Computed values

* o-Zr3N4, (100) slab: the study of adsorption in HSE06 (starting from r2SCAN's structures) (remark: at this coverage) DFT-HSE06 adsorption energy of atomic hydrogen -0.80 eV